formula	symmetry	case	method	remark	result
fluorite-type NiSi2(111)/tetragonal AlInP2(112) [zincblende (110)] junction	-	-	r²SCAN+rVV10	this method failed a lab check: work of separation	interface separation energy 1.36 J/m2
Pd5Si	Cm	-	DFT (r2SCAN)	-	ε″ (interband, 3 eV) 11; ε″ (interband, 5 eV) 5.3
YbHCl	No. 129	(103) surface, YbCl termination above H	DFT (r2SCAN)	-	outward shift δz of outer Cl atoms with respect to mid-slab 0.07 Å; outward shift δz of outer Yb atoms with respect to mid-slab -0.40 Å
NiLa2	No. 189	-	DFT (r2SCAN)	-	bulk resistivity times mean free path along the axis where the product is largest 20.3 ×10⁻¹⁶ Ω m²
HfTa2TiO8	P2/m	at 5 GPa	hybrid DFT (HSE06)	-	magnetic moment per atom 0.17 μ_B/atom
Ba6N3Br2Cl	No. 12	-	r²SCAN+rVV10	-	avg. Bader charge (Ba) 1.35 e; avg. Bader charge (N) -1.86 e; avg. Bader charge (Br) -0.82 e; avg. Bader charge (Cl) -0.85 e
BiTlS2	No. 166	V_S, in the growth that favours it most	r²SCAN+rVV10 with HSE06 band edges	further charges may be stable	defect formation energy at the valence band maximum (q = +2) 0.05 eV; defect formation energy at the valence band maximum (q = +1) 0.68 eV; defect formation energy at the valence band maximum (q = 0) 1.11 eV
Zn3RhSc3Ge2	No. 189	-	DFT (r2SCAN)	-	λ_dip (reflectance) 550 nm; R at the reflectance dip 41 %
InNi8	No. 139	spins ferromagnetic	MS-B86bl	doubtful: it includes the strain energy of another functional's geometry	formation energy 0.01 eV/atom
IrSF	No. 156	-	HSE06+D3	-	C33 32.11 GPa; C44 13.16 GPa; isotropic Poisson ratio (VRH) 0.240
Al8IrY2	No. 123	(112) surface	DFT (r2SCAN)	-	electron work function 4.08 eV
delafossite CuScO2	R-3m	F on O's site	r²SCAN with HSE06 band edges	-	number of singly occupied orbitals in the +1 charge state 0.00; number of singly occupied orbitals in the 0 charge state 1; number of singly occupied orbitals in the -1 charge state 0.00